DFT results

amorphous-SiO$_2$/mostly crystalline HfO$_2$ interface with a layer of terbium oxide
functional: r²SCAN with HSE06's opening
remark: a learned potential made the glass; 4f levels left out
calculated VBM-to-CBM gap of the slab: 4.952 eV

amorphous SiO2/largely crystalline HfO2 with an oxide layer of 50% Lu and 50% Pa
functional: r²SCAN with HSE06's opening
remark: a learned potential made the glass
calculated VBM-to-CBM gap of the slab: 4.233 eV

a-SiO$_2$/mostly crystalline HfO$_2$ interface with a 50/50 Al/In mixed-oxide layer
functional: r²SCAN with HSE06's opening
remark: a learned potential made the glass
calculated VBM-to-CBM gap of the slab: 4.143 eV